{"compound": "tetragonal SrLaMgNbO6", "space_group": "I-4", "system": "n-type carriers", "method": "HSE06 with spin–orbit coupling", "Seebeck coefficient (1e+18 cm⁻³ doping, 900 K) [μV K⁻¹]": -827, "Seebeck coefficient (1e+19 cm⁻³ doping, 900 K) [μV K⁻¹]": -628, "Seebeck coefficient (1e+20 cm⁻³ doping, 900 K) [μV K⁻¹]": -430, "Seebeck coefficient (1e+21 cm⁻³ doping, 900 K) [μV K⁻¹]": -234}
{"compound": "orthorhombic Cd4OS3", "space_group": "Pmn21", "system": "mobile holes (h⁺)", "method": "HSE06 with spin–orbit coupling", "Seebeck coefficient (1e+18 cm⁻³ doping, 900 K) [μV K⁻¹]": 748, "Seebeck coefficient (1e+19 cm⁻³ doping, 900 K) [μV K⁻¹]": 550, "Seebeck coefficient (1e+20 cm⁻³ doping, 900 K) [μV K⁻¹]": 355, "Seebeck coefficient (1e+21 cm⁻³ doping, 900 K) [μV K⁻¹]": 174}
{"compound": "DyCu4In", "space_group": "F-43m", "system": "holes", "method": "hybrid DFT (HSE06)", "Seebeck coefficient (1e+18 cm⁻³ doping, 900 K) [μV K⁻¹]": 27, "Seebeck coefficient (1e+19 cm⁻³ doping, 900 K) [μV K⁻¹]": 31, "Seebeck coefficient (1e+20 cm⁻³ doping, 900 K) [μV K⁻¹]": 67, "Seebeck coefficient (1e+21 cm⁻³ doping, 900 K) [μV K⁻¹]": 152}
{"compound": "α-Na2UO4", "system": "mobile holes (h⁺)", "method": "HSE06 with spin–orbit coupling", "Seebeck coefficient (1e+18 cm⁻³ doping, 900 K) [μV K⁻¹]": 784, "Seebeck coefficient (1e+19 cm⁻³ doping, 900 K) [μV K⁻¹]": 586, "Seebeck coefficient (1e+20 cm⁻³ doping, 900 K) [μV K⁻¹]": 388, "Seebeck coefficient (1e+21 cm⁻³ doping, 900 K) [μV K⁻¹]": 196}